With r2SCAN meta-GGA, we obtain for NaEuTlSn (space group No. 216) a magnitude of the Eu spin magnetic moment with spin-orbit coupling of 6.84 μB.

Calculations on ZrTaFe7 (space group No. 8) with MACE-MPA-0 (machine-learned potential) yield a bulk modulus of 171 GPa.

With r2SCAN, for the best-conducting or the mean polarisation, we obtain for YCu3Ga2 (space group P6/mmm) (remark: above a zero of ε1 at 2.68 eV that is too damped to count) a lowest plasmon energy ħω_p (highest-conductivity or averaged polarization) of 14.19 eV.

With r2SCAN+D3(BJ), we obtain for C4H6Cl10Si4 (space group No. 2) (at a pressure of 2 GPa) (remark: without LO-TO splitting) a highest phonon wavenumber at q = 0 (without LO–TO splitting) of 3090 cm-1.